Compound & Symmetry & Functional & Width of the hyperbolic region [eV] & Mean ε2 over 800–2500 nm (interband only, no Drude term) \\
\hline
PbTe3 & I4/mmm & r²SCAN+rVV10 & 0.00 & 17 \\
Mg4PdPt2 & R-3m & r2SCAN & 0.00 & 45 \\
AuNi2Sc6 & Immm & r2SCAN & 0.00 & 37 \\
Au2Zn4Ga & C2/m & r2SCAN & 0.00 & 48 \\